Calculated properties

Crystal	Symmetry	Theory	E_f [eV atom⁻¹]
Hg4 Mg2 S1 Se4 Te1	C2/m	DFT (r2SCAN)	-0.5
Mg2 S1 Se1 Te3 Zn3	C2221	DFT (PBEsol)	-0.6
Ni4 Zn5	I4/mmm	DFT (r2SCAN)	-0.2
Ag1 O8 V3	P-3m1	DFT (r2SCAN)	-2.1
Ba1 Cl8 Mn1 Sr2	P2/m	r2SCAN+U+rVV10	-2.5
Ge2 Ni1 Tm1	Cmcm	DFT (r2SCAN)	-0.7
Ag2 Be1 Ge1 S4	I-42m	hybrid DFT (HSE06)	-0.5
Cs3 O6 Pa1 Zn2	P-3m1	DFT (r2SCAN)	-2.2
Al5 Sn1	Cmmm	DFT (PBEsol)	0.1
Cl1 Hf1	P4/nmm	r2SCAN+D4	-1.2
Mn1 Ta1 Te4	P-3m1	r2SCAN+rVV10	-0.4
C12 F10 N2	C2/c	r2SCAN+rVV10	-0.7
Al1 As1 Hf4 N2	P-6m2	SCAN	-1.3
Mg1 S2 Se3 Zn4	R3m	DFT (PBEsol)	-0.8
I4 In3 Rb1	Cmmm	vdW-DF3-opt1	-1.0
Ca2 Li1 N1 Pd1	P4/mmm	DFT (r2SCAN)	-0.7
NaB3H8	Pmmn	r2SCAN+rVV10	-0.2
As1 B2 In1 N1 P1	Pm	SevenNet-0 (machine-learned potential)	-0.2
Cd2 Mg1 S6 Zn3	P3m1	DFT (r2SCAN)	-1.0
Ba1 In1 Ni1	P-6m2	r2SCAN+rVV10	-0.2
Ca3 Cu3 Mg1	P21/m	DFT (r2SCAN)	-0.1
SrCu2Ga	P63/mmc	DFT (r2SCAN)	-0.3
Ge1 Ni10 Si1	P-1	SevenNet-l3i5 (machine-learned potential)	-0.2
Ge1 Rh1 Sc1	P-62m	r2SCAN+rVV10	-1.1